We ran PBEsol on orthorhombic Fr8Pd4Sb3As in Imm2, #44 and found that its conventional cell volume is 1281 Å³, its number of formula units Z is 2 and its volume per atom is 40.04 Å³. When trigonal tellurium is calculated with r2SCAN, the conventional cell volume is 108.5 Å³, the number of atoms in the cell is 3 and the volume per atom is 36.16 Å³. When half-Heusler TiNiSi is calculated with PBE, the conventional cell volume (Z = 4) is 173.4 Å³. When BN in F-43m is calculated with PBEsol, the conventional cell volume (Z = 4) is 46.94 Å³. We ran r2SCAN on tetragonal MoNi6Zn in P4/mmm, #123 and found that its conventional cell volume is 89.95 Å³, its number of formula units Z is 1 and its volume per atom is 11.24 Å³. When cubic LiPtGa2 in Fm-3m, #225 is calculated with r2SCAN, the conventional cell volume is 227.4 Å³, the number of formula units Z is 4 and the volume per atom is 14.21 Å³. When monoclinic H5IO3 in P21, #4 is calculated with r²SCAN+D4, the conventional cell volume (18 atoms) is 207.5 Å³. We ran r²SCAN+D4 on portlandite slaked lime and found that its conventional cell volume (Z = 1) is 53.00 Å³. We ran PBEsol on TiNbO4 in I-4m2 and found that its conventional cell volume (Z = 2) is 145.6 Å³. When V4TiC5 in R-3m is calculated with PET-MAD-S 1.6 (machine-learned potential), the conventional cell volume (hexagonal axes) is 274.9 Å³ and the number of atoms in the cell is 30. When K2PbF6 in Fm-3m is calculated with LDA, the conventional cell volume is 560.5 Å³, the number of atoms in the cell is 36 and the volume per atom is 15.57 Å³. We ran MACE-MPA-0 (machine-learned potential) on CoCuAl2 in Pmn21 and found that its conventional cell volume is 99.66 Å³, its number of formula units Z is 2 and its volume per atom is 12.46 Å³. When tetragonal Ca2Ir2AlSi in P4mm, #99 is calculated with PBEsol, the conventional cell volume is 121.9 Å³, the number of atoms in the cell is 6 and the volume per atom is 20.31 Å³. When monoclinic KIBr in C2/m, #12 is calculated with r2SCAN, the conventional cell volume (12 atoms) is 533.3 Å³. We ran PBE0 on K2NiF4-type potassium tetrafluorozincate and found that its conventional cell volume is 218.8 Å³, its number of formula units Z is 2 and its volume per atom is 15.63 Å³. We ran r²SCAN+rVV10 on hexagonal lithium iodide in P63mc, #186 and found that its conventional cell volume (Z = 2) is 128.4 Å³. When BaCaSn in Pnma is calculated with r²SCAN+rVV10, the conventional cell volume is 450.1 Å³ and the number of atoms in the cell is 12. We ran MACE-MPA-0 (machine-learned potential) on hexagonal NbAu2 in P6/mmm, #191 and found that its conventional cell volume is 52.50 Å³ and its number of formula units Z is 1. When Ti2TaZn6 in P6/mmm is calculated with PBEsol, the conventional cell volume is 132.1 Å³ and the number of formula units Z is 1. When orthorhombic Ti3Cu2NiGaAl2 in Amm2, #38 is calculated with SevenNet-0 (machine-learned potential) (remark: doubtful: it relaxed to a cell whose proportions differ from the given one's by over 8%), the conventional cell volume (Z = 2) is 258.7 Å³. When AgAu3Hg4Se3S in P1 is calculated with r2SCAN (remark: doubtful: it relaxed to a cell whose proportions differ from the given one's by over 8%), the conventional cell volume (Z = 1) is 317.6 Å³. We ran r2SCAN on Ba4Pd11Cd2 in R-3m and found that its conventional cell volume (hexagonal axes, Z = 3) is 1108 Å³. When NaBaC8 in P3m1 is calculated with r²SCAN+rVV10, the conventional cell volume (Z = 1) is 138.9 Å³. When monoclinic Si4ON5H in Cm, #8 is calculated with r²SCAN+rVV10, the conventional cell volume (Z = 2) is 237.2 Å³ and the volume per atom is 10.78 Å³. When monoclinic Fe2CoCu in P2/m, #10 is calculated with EAM (force field), the conventional cell volume (Z = 1) is 46.33 Å³ and the volume per atom is 11.58 Å³. We ran LDA on rhombohedral SnCSi6 in R3m, #160 and found that its conventional cell volume (hexagonal axes, Z = 3) is 434.3 Å³. We ran PBEsol on hexagonal TiCo3 in P63/mmc, #194 and found that its conventional cell volume is 179.7 Å³, its number of atoms in the cell is 16 and its volume per atom is 11.23 Å³. When monoclinic gallium(III) sulfide is calculated with PBEsol, the conventional cell volume (20 atoms) is 426.8 Å³. When Mg3PBr3 in Pm-3m is calculated with LDA, the conventional cell volume is 153.9 Å³ and the number of atoms in the cell is 7. When orthorhombic Ti3TaC4 in Cmmm, #65 is calculated with r2SCAN, the conventional cell volume (16 atoms) is 166.2 Å³. We ran r2SCAN on rhombohedral Cs2Ca(TeO3)2 in R-3m, #166 and found that its conventional cell volume (hexagonal axes) is 689.0 Å³, its number of atoms in the cell is 33 and its volume per atom is 20.88 Å³. We ran optB86b-vdW on monoclinic Ba(IO3)2·H2O in C2/c, #15 and found that its conventional cell volume is 705.1 Å³ and its number of formula units Z is 4.